First-principles data

With GGA-PBE, we obtain for Ni3In in P6_3/mmc a cell volume V of 105.1 Å³ and a number of formula units Z of 2.
Calculations on GaAlN2 in P3m1 with PET-OMAD-S (machine-learned potential) yield a cell volume V of 131.2 Å³ and a number of formula units Z of 3.
With GGA-PBEsol, we obtain for Ge6Pb2O in P-3m1 a cell volume V of 184.5 Å³ and a number of atoms in the cell of 9.
With rigid-ion Morse (force field), we obtain for zirconium germanate in I4_1/a a cell volume V of 252.9 Å³ and a number of formula units Z of 4.
With r2SCAN+rVV10, we obtain for TaSiSe in P4/nmm a cell volume V of 110.6 Å³ and a number of formula units Z of 2.
With r²SCAN, we obtain for rutile-type iron dioxide a cell volume V of 59.70 Å³ and a number of formula units Z of 2.
With PET-OMAD-S (machine-learned potential), we obtain for P4Te3 in R-3m a cell volume V (hexagonal axes) of 445.7 Å³ and a number of formula units Z of 3.
Calculations on GdPd3B in Pm-3m with HSE06 yield a cell volume V of 80.17 Å³, a number of formula units Z of 1 and a volume per atom of 16.03 Å³.
Calculations on Re4Si7 in Cm with GGA-PBE yield a cell volume V (44 atoms) of 612.0 Å³.
With GGA-PBEsol, we obtain for InAlPAs in P3m1 a cell volume V of 96.07 Å³, a number of formula units Z of 1 and a volume per atom of 24.02 Å³.
Calculations on Hg5S2Se3 in Cm with GGA-PBEsol yield a cell volume V of 551.2 Å³ and a number of formula units Z of 2.
Calculations on W3SnS7Se in P3m1 with r2SCAN+D3(BJ) yield a cell volume V (Z = 1) of 231.8 Å³ and a volume per atom of 19.32 Å³.